First-principles data

r2SCAN meta-GGA gives Ba2CaSe3 (P-3m1) a unit cell volume of 197.9 Å³, a number of formula units Z of 1 and a volume per atom of 32.98 Å³.
PET-OMat-S (machine-learned potential) predicts that monoclinic Bi2La8SSeTe4 (C2/m, No. 12) has a unit cell volume (32 atoms) of 1058 Å³.